NiO3Pr (R-3c) by r2SCAN+U => plasma frequency 2.80 eV, rms Fermi velocity ⟨v_F²⟩^(1/2) 5.12 ×10⁵ m/s, electrical resistivity times electron MFP 35.2 ×10⁻¹⁶ Ω m², lowest Drude plasma frequency 2.78 eV, largest intraband plasma frequency 2.85 eV, electrical resistivity times electron mean free path (ρ·λ) for transport along the best axis 35.0 ×10⁻¹⁶ Ω m²
Ga3Mg3Pd2Rh (P-62m) by DFT (r2SCAN) => plasma frequency 4.99 eV, rms Fermi velocity ⟨v_F²⟩^(1/2) 6.56 ×10⁵ m/s, electrical resistivity times electron MFP 14.1 ×10⁻¹⁶ Ω m², lowest Drude plasma frequency 4.63 eV, largest intraband plasma frequency 5.16 eV, electrical resistivity times electron mean free path (ρ·λ) for transport along the best axis 13.9 ×10⁻¹⁶ Ω m²
Au2Cu2Mg2ScZr (P-4m2) by DFT (r2SCAN) => plasma frequency 4.71 eV, rms Fermi velocity ⟨v_F²⟩^(1/2) 4.93 ×10⁵ m/s, electrical resistivity times electron MFP 11.8 ×10⁻¹⁶ Ω m², lowest Drude plasma frequency 4.67 eV, largest intraband plasma frequency 4.80 eV, electrical resistivity times electron mean free path (ρ·λ) for transport along the best axis 11.6 ×10⁻¹⁶ Ω m²
AlMg11Y (C2/m) by DFT (r2SCAN) => plasma frequency 4.31 eV, rms Fermi velocity ⟨v_F²⟩^(1/2) 6.80 ×10⁵ m/s, electrical resistivity times electron MFP 19.4 ×10⁻¹⁶ Ω m², lowest Drude plasma frequency 3.82 eV, largest intraband plasma frequency 5.13 eV, electrical resistivity times electron mean free path (ρ·λ) for transport along the best axis 14.4 ×10⁻¹⁶ Ω m²
As2C2Nb3Ta (P3m1) by DFT (r2SCAN) => plasma frequency 5.16 eV, rms Fermi velocity ⟨v_F²⟩^(1/2) 6.79 ×10⁵ m/s, electrical resistivity times electron MFP 12.9 ×10⁻¹⁶ Ω m², lowest Drude plasma frequency 4.92 eV, largest intraband plasma frequency 5.60 eV, electrical resistivity times electron mean free path (ρ·λ) for transport along the best axis 11.5 ×10⁻¹⁶ Ω m²
Al3Cu2Hf2NiSc (Amm2) by DFT (r2SCAN) => plasma frequency 3.28 eV, rms Fermi velocity ⟨v_F²⟩^(1/2) 3.65 ×10⁵ m/s, electrical resistivity times electron MFP 17.5 ×10⁻¹⁶ Ω m², lowest Drude plasma frequency 2.77 eV, largest intraband plasma frequency 3.93 eV, electrical resistivity times electron mean free path (ρ·λ) for transport along the best axis 12.3 ×10⁻¹⁶ Ω m²
Cu2SbY2 (P4/mbm) by DFT (r2SCAN) => plasma frequency 2.98 eV, rms Fermi velocity ⟨v_F²⟩^(1/2) 3.42 ×10⁵ m/s, electrical resistivity times electron MFP 24.0 ×10⁻¹⁶ Ω m², lowest Drude plasma frequency 2.56 eV, largest intraband plasma frequency 3.67 eV, electrical resistivity times electron mean free path (ρ·λ) for transport along the best axis 15.8 ×10⁻¹⁶ Ω m²
Ca3Hf2N6Ta (C2/m) by DFT (r2SCAN) => plasma frequency 3.58 eV, rms Fermi velocity ⟨v_F²⟩^(1/2) 6.51 ×10⁵ m/s, electrical resistivity times electron MFP 25.7 ×10⁻¹⁶ Ω m², lowest Drude plasma frequency 3.06 eV, largest intraband plasma frequency 4.09 eV, electrical resistivity times electron mean free path (ρ·λ) for transport along the best axis 20.8 ×10⁻¹⁶ Ω m²